DFT results

formula  space group  theory  reflectance at 450 nm [%]  reflectance at 550 nm [%]  reflectance at 633 nm [%]  reflectance at 650 nm [%]
SnPt4Ca2Ge3  P-4m2, No. 115  r2SCAN meta-GGA  45  61  65  66
Pt3Ge  Imma, No. 74  r2SCAN meta-GGA  58  61  60  60
BaCaCuSb2  Cmc21  r²SCAN+rVV10  34  32  29  28
CaZn3Al4  P4/mmm  r2SCAN meta-GGA  63  62  52  50
Ni2Zr2Mg  P4/mbm, No. 127  r2SCAN meta-GGA  55  51  57  57
CuVTi2N  P4/mmm, No. 123  r2SCAN meta-GGA  51  56  55  55
Zr2S3  P21/m, No. 11  r2SCAN meta-GGA  25  16  29  35
La2Mg6In3  P-62m  r2SCAN meta-GGA  56  57  60  60
Au2Cu3Pd3  Pmmm, No. 47  r2SCAN meta-GGA  53  59  63  64
InSc2Se4  Cmcm, No. 63  r2SCAN meta-GGA  39  34  32  31
Rh6PtCu  C2/m  r2SCAN meta-GGA  76  79  81  81
AlCo4Ti  F-43m, No. 216  r2SCAN meta-GGA  59  56  62  63
InCuMg6  I4/mmm, No. 139  r2SCAN meta-GGA  87  88  87  87
In5Pd2Y4  P2/m, No. 10  r2SCAN meta-GGA  48  54  54  55
Sc6GeAs5  C2/m, No. 12  r2SCAN meta-GGA  40  39  37  37
AlIn2MgSr  I-4m2, No. 119  r2SCAN meta-GGA  58  59  60  59